| Formula | Space group | Theory | Result |
|---|---|---|---|
| NaCl-type scandium monoselenide (ScSe) | - | r2SCAN, harmonic, at constant volume | constant-volume heat capacity at 298 K (r2SCAN, harmonic approximation) 47.4 J/(mol K) |
| orthorhombic distrontium germanide (Sr2Ge) | No. 62 | r2SCAN meta-GGA | lattice vibrational entropy at 50 K 22.8 J/(mol K); lattice vibrational entropy at 100 K 58.5 J/(mol K); lattice vibrational entropy at 200 K 105.3 J/(mol K); lattice vibrational entropy at 298 K 134.1 J/(mol K); lattice vibrational entropy at 600 K 185.7 J/(mol K); lattice vibrational entropy at 1000 K 223.8 J/(mol K) |